Simulation summary

At the GGA-PBE level, Sc2TiVSi2 in P-4m2 shows a magnetic moment of 0.00 μB/formula unit.

According to r²SCAN+rVV10, TiTaS4 in Cm (remark: the magnetic order is undecided) has a total magnetic moment of 1.00 μB per formula unit.

At the GGA-PBE level, Y5Co2C8Cl2 in Pm shows a magnetic moment per formula unit of 0.00 μB.

According to r²SCAN+rVV10, CsAg2VSeS3 in Ama2 has a net magnetic moment of 0.00 μB per formula unit.

At the r²SCAN level, Ba3FeWN5 in C2/m shows a total magnetic moment per formula unit of 0.00 μB.

According to r²SCAN+rVV10, CsMnP in P4/nmm has a total magnetization per formula unit of 0.00 Bohr magnetons.

At the SOGGA level, PbRuTeO6 in P312 (remark: other calculations of this phase find no net moment) shows a magnetic moment of 2.00 μB/formula unit.

At the r²SCAN+rVV10 level, BaOs2B2 in I4/mmm shows a net moment of 0.00 μB/formula unit.